DFT results

[r²SCAN] MgPdSn (P6̄2m, No. 189): conventional cell volume = 169.9 Å³, number of atoms in the cell = 9
[r²SCAN] InAlPSb (R3m, No. 160): cell volume (hexagonal axes) = 329.8 Å³, number of formula units Z = 3
[Stillinger-Weber (force field)] CdHg₃S₄ (P3m1, No. 156): unit cell volume = 200.6 Å³, number of formula units Z = 1
[BEEF-vdW] BaCaAs2 (P-6m2): volume of the unit cell = 129.4 Å³, number of formula units Z = 1
[LDA] Ga₄AsSb₃ (R3m, No. 160): conventional cell volume (hexagonal axes, 48 atoms) = 1268 Å³
[GAM] MgPd₅In₂ (I4/mmm, No. 139): unit cell volume (Z = 2) = 278.5 Å³
[r²SCAN] Ti₂Os₄SnSi (P4/mmm, No. 123): volume of the conventional unit cell = 116.3 Å³, number of atoms in the cell = 8
[HSE06+D3] cubic caesium antimonide: unit cell volume (Z = 4) = 710.1 Å³
[BEEF-vdW] Be4B (P4/nmm): cell volume (10 atoms) = 78.78 Å³
[r2SCAN+rVV10] LiBaUSe3 (P21/m): unit cell volume (Z = 2) = 343.0 Å³
[MEAM (force field)] nickel: volume of the unit cell = 43.67 Å³, number of atoms in the cell = 4
[PBEsol] MoAl2 (Cmcm): volume of the unit cell = 178.8 Å³, number of atoms in the cell = 12